Calculated properties

When Ga2AlN3 (No. 44) is calculated with r²SCAN, harmonic, the maximum phonon frequency (r2SCAN) is 815 cm^-1, the minimum r2SCAN phonon frequency at cell-doubling zone-boundary points (negative if imaginary) is 111 cm^-1, the first phonon band gap edge ratio from r2SCAN (upper/lower, 1 when there is no gap) is 1.16 and the volumetric lattice heat capacity C_V/V at 298 K from r2SCAN harmonic phonons is 2.492 MJ/(m³·K).